Computed values

crystal, space group, method, result
Ti2B3, Cmcm, DFT (r2SCAN), nearest-neighbour B–B distance 1.75 angstrom; shortest Ti–B bond length 2.33 angstrom
Fr₂PuO₂Cl₄, C2/m, r2SCAN+U, shortest Pu–O bond length 1.74 angstrom; shortest Pu–Cl bond length 2.68 angstrom; shortest Fr–Cl bond length 3.63 angstrom
Ti₂MnPdPt₂Al₂, P-4m2, DFT (r2SCAN), shortest Ti–Mn bond length 2.66 angstrom; shortest Ti–Pt bond length 2.66 angstrom; shortest Pd–Al bond length 2.67 angstrom; shortest Pt–Al bond length 2.67 angstrom
La2PtZn4Ga3, P-4m2, DFT (r2SCAN), shortest Zn–Ga bond length 2.47 angstrom; shortest Pt–Zn bond length 2.54 angstrom; shortest La–Zn bond length 3.31 angstrom
La₂Ag₂In, Cmmm, DFT (r2SCAN), nearest-neighbour Ag–Ag distance 2.83 angstrom; shortest Ag–In bond length 3.03 angstrom; shortest La–Ag bond length 3.24 angstrom
Hf₆VSb₂, P-62m, DFT (r2SCAN), shortest Hf–V bond length 2.63 angstrom; shortest Hf–Sb bond length 2.97 angstrom
Ag2CuZnCl6, P1, DFT (r2SCAN), shortest Cu–Cl bond length 2.21 angstrom; shortest Zn–Cl bond length 2.24 angstrom; shortest Ag–Cl bond length 2.57 angstrom
CaRuPtGe₂, I-4m2, DFT (r2SCAN), shortest Pt–Ge bond length 2.46 angstrom; shortest Ru–Ge bond length 2.46 angstrom; shortest Ca–Ge bond length 3.22 angstrom
CsCuGaF6, Imma, r2SCAN+U, shortest Ga–F bond length 1.87 angstrom; shortest Cu–F bond length 1.90 angstrom; shortest Cs–F bond length 3.09 angstrom
MgV₂Ru₃, P4/mmm, DFT (r2SCAN), shortest V–Ru bond length 2.49 angstrom; shortest Mg–Ru bond length 2.76 angstrom
Hf₇ZrO₁₆, P-1, DFT (r2SCAN), shortest Hf–O bond length 2.04 angstrom; shortest Zr–O bond length 2.05 angstrom
MgPd₁₂Pt₃, P4/mmm, DFT (r2SCAN), shortest Mg–Pd bond length 2.76 angstrom; nearest-neighbour Pd–Pd distance 2.76 angstrom; shortest Pd–Pt bond length 2.76 angstrom